Simulation summary

Compound  Space group  Case  Functional  Remark  Result
strontianite (SrCO3)  -  electrons as charge carriers  HSE06 + spin-orbit coupling  -  Seebeck coefficient at 300 K and a carrier concentration of 1e+18 cm⁻³ -487 μV/K; Seebeck coefficient at 300 K and a carrier concentration of 1e+19 cm⁻³ -292 μV/K; Seebeck coefficient at 300 K and a carrier concentration of 1e+20 cm⁻³ -119 μV/K; Seebeck coefficient at 300 K and a carrier concentration of 1e+21 cm⁻³ -29 μV/K
Au3SbS3  R3c  holes  HSE06 + spin-orbit coupling  -  Seebeck coefficient at 300 K and a carrier concentration of 1e+18 cm⁻³ 450 μV/K; Seebeck coefficient at 300 K and a carrier concentration of 1e+19 cm⁻³ 257 μV/K; Seebeck coefficient at 300 K and a carrier concentration of 1e+20 cm⁻³ 104 μV/K; Seebeck coefficient at 300 K and a carrier concentration of 1e+21 cm⁻³ 56 μV/K
Cu2CdSnSe3S  Cm  p-type conduction  r²SCAN + spin-orbit coupling  The undoped crystal's own electrons and holes change the coefficient by 10 μV/K or more up to 10¹⁹ per cm³ at 300 K, up to 10²⁰ at 600 K and up to 10²⁰ at 900 K, and the second set's often at heavier doping and lower temperature too. Those values, of which some even have their sign reversed, hang on the gap, and on giving electrons and holes the same relaxation time. r2SCAN usually makes a gap too narrow. HSE06 gives these bands a gap of 0.71 eV  Seebeck coefficient at 300 K and a carrier concentration of 1e+18 cm⁻³ -49 μV/K; Seebeck coefficient at 300 K and a carrier concentration of 1e+19 cm⁻³ 274 μV/K; Seebeck coefficient at 300 K and a carrier concentration of 1e+20 cm⁻³ 186 μV/K; Seebeck coefficient at 300 K and a carrier concentration of 1e+21 cm⁻³ 67 μV/K
CoAsS  Pmn21  p-type conduction  r²SCAN + spin-orbit coupling  The undoped crystal's own electrons and holes change the coefficient by 10 μV/K or more up to 10¹⁹ per cm³ at 300 K, up to 10²⁰ at 600 K and up to 10²⁰ at 900 K, and the second set's often at heavier doping and lower temperature too. Those values hang on the gap, and on giving electrons and holes the same relaxation time. r2SCAN usually makes a gap too narrow. HSE06 gives these bands a gap of 0.78 eV  Seebeck coefficient at 300 K and a carrier concentration of 1e+18 cm⁻³ 94 μV/K; Seebeck coefficient at 300 K and a carrier concentration of 1e+19 cm⁻³ 187 μV/K; Seebeck coefficient at 300 K and a carrier concentration of 1e+20 cm⁻³ 94 μV/K; Seebeck coefficient at 300 K and a carrier concentration of 1e+21 cm⁻³ 21 μV/K
Hf3Pd4As4  Pm  electrons as charge carriers  HSE06 + spin-orbit coupling  -  Seebeck coefficient at 300 K and a carrier concentration of 1e+18 cm⁻³ -13 μV/K; Seebeck coefficient at 300 K and a carrier concentration of 1e+19 cm⁻³ -13 μV/K; Seebeck coefficient at 300 K and a carrier concentration of 1e+20 cm⁻³ -15 μV/K; Seebeck coefficient at 300 K and a carrier concentration of 1e+21 cm⁻³ -14 μV/K
Y4C7  P21/c  electrons as charge carriers  HSE06 + spin-orbit coupling  -  Seebeck coefficient at 300 K and a carrier concentration of 1e+18 cm⁻³ -379 μV/K; Seebeck coefficient at 300 K and a carrier concentration of 1e+19 cm⁻³ -192 μV/K; Seebeck coefficient at 300 K and a carrier concentration of 1e+20 cm⁻³ -59 μV/K
Ba2LaSbO6  C2/m  electrons as charge carriers  HSE06 + spin-orbit coupling  -  Seebeck coefficient at 300 K and a carrier concentration of 1e+18 cm⁻³ -451 μV/K; Seebeck coefficient at 300 K and a carrier concentration of 1e+19 cm⁻³ -261 μV/K; Seebeck coefficient at 300 K and a carrier concentration of 1e+20 cm⁻³ -110 μV/K; Seebeck coefficient at 300 K and a carrier concentration of 1e+21 cm⁻³ -40 μV/K
NaScSi2O6  C2/c  electrons  r²SCAN + spin-orbit coupling  The electrons are so heavy that they may hop rather than move in bands, which the calculation assumes  Seebeck coefficient at 300 K and a carrier concentration of 1e+18 cm⁻³ -766 μV/K; Seebeck coefficient at 300 K and a carrier concentration of 1e+19 cm⁻³ -568 μV/K; Seebeck coefficient at 300 K and a carrier concentration of 1e+20 cm⁻³ -371 μV/K; Seebeck coefficient at 300 K and a carrier concentration of 1e+21 cm⁻³ -181 μV/K